orthorhombic Na2CaCuBr5 in Cmc21, No. 36 / r2SCAN+rVV10 / energy above the convex hull: 39 meV per atom / E_coh per atom: 3.39 eV/atom / density: 3.81 g/cm³
hexagonal YbAgGe in P-62m, No. 189 / r2SCAN, corrected for spin-orbit coupling / formation energy per atom: -0.6 eV/atom
monoclinic La2SiO5 in P21/c, No. 14 / an estimate of Ce³⁺'s light (r2SCAN+U ΔSCF and a learned potential's force constants) / predicted Stokes shift ΔS of the Ce³⁺ activator: 0.17 eV / est. emission FWHM per band (Ce³⁺ doublet, 300 K): 172 meV
Cd2ScGe in P4/mmm / DFT-LDA / lowest optical-branch frequency at the BZ center (negative for an imaginary mode): 75.75 1/cm